formula  symmetry  system  method  remark  mean electron mass [electron masses]
Al₃Ga₃S₆Se₂Te  Cm, #8  +2% (001) biaxial strain  r2SCAN+rVV10  -  0.29
Cd₂K₂O₆Te  C2/m, #12  -  r2SCAN  -  0.39
Rb-K-Au-Bi compound Rb₂KAu₃Bi₂  R3̄m, #166  -  r2SCAN  -  0.32
SrScF₅ (strontium scandium fluoride)  P1̄, #2  -  HLE17  doubtful  5.86
Tl₃YPu₂Te₆ (thallium yttrium plutonium telluride)  C2/m, #12  -  r2SCAN+rVV10  -  12.00
BrFPb  C2/m, #12  -  rev-vdW-DF2  -  0.66
C₇H₈As₂O₂  Cc, #9  -  r2SCAN+D3(BJ)  -  0.77
Nb-Fe-Ni-Sn compound Nb₂FeNiSn₂  I4̄2d, #122  -  r2SCAN  -  0.82
AlAs₄GaInY  Pm, #6  -  HSE06  -  0.13
Au₂MoO₄ (gold molybdenum oxide)  Fd3̄m, #227  -  HSE06  -  1.30
Cl₃FPdRb₂  Amm2, #38  -  r2SCAN+rVV10  -  1.30
FeSi2  Cmce  -2% biaxial strain in the (010) plane  PBEsol  doubtful: two programs disagree under PBEsol  4.38